DFT results

Formula  Symmetry  System  Method  Remark  Net moment [μB/atom]
RuO₂  Pbcn  -  r2SCAN meta-GGA  -  0.00
Sr₃Sc₂O₆  R3̄c  -  HSE06 hybrid DFT  -  0.00
rock-salt GdAs  -  -  BLYP  in its own antiferromagnetic order  0.00
Mo₂CoGe  F4̄3m  -  r2SCAN meta-GGA  -  0.28
TeSe₂  P3̄m1  -  vdW-DF-cx  -  0.00
Eu₂(CN₂)Cl₂  C2/m  -  r2SCAN meta-GGA  -  2.00
Sc₄CoRh₂In  R3̄m  -  r2SCAN meta-GGA  -  0.00
Gd₈CrTe₁₃Cl  Cmc2₁  -  r²SCAN+rVV10  -  0.00
Li₃PaPu₂S₆  C2/m  -  r2SCAN meta-GGA  -  1.00
(100)-oriented ZrCoPt₂ surface  I4/mmm  film 3.9 angstroms in thickness  DFT (PBEsol)  -  0.29
Ba₂CaSi₂O₅Br₄  P42₁2  -  r2SCAN meta-GGA  -  0.00
(101)-oriented VRu₃Ge₂ surface  P4/mmm  film 8.5 angstroms in thickness  HSE06 hybrid DFT  -  0.09
MnIrPt₂  P4/mmm  -  HSE06 hybrid DFT  not the ground state  1.06
LaCo₄Al  Cmmm  -  r2SCAN meta-GGA  -  1.02
FeMnPt₃Ni  P4mm  -  DFT-LDA  not the ground state  1.00
IrP₂O₇  P1̄  -  r2SCAN meta-GGA  -  0.00